Task: estimate the r2SCAN+D4 result for trigonal AgSiTe3 (P-31m, No. 162).
Answer: density ρ 6.28 g cm⁻³ and DOS at E_F 0.593 per eV per atom

Task: estimate the r2SCAN+rVV10 result for Pt2Ga2Te5 (P3m1).
Answer: density ρ 8.20 g cm⁻³, formation energy with respect to competing phases 42 meV/atom, energy of cohesion 3.84 eV per atom and DOS at E_F 0.24 per eV per atom

Q: What does r²SCAN give for tetragonal Co3NiGa2 (P4/mmm, No. 123)?
A: The density ρ is 8.91 g cm⁻³, the energy of cohesion is 4.23 eV per atom and the DOS at E_F is 0.73 per eV per atom.

Q: What does r²SCAN give for amorphous B22Nb11Zr67 (remark: a learned potential made the glass)?
A: The density ρ is 6.486 g cm⁻³ and the formation energy is -0.104 eV per atom.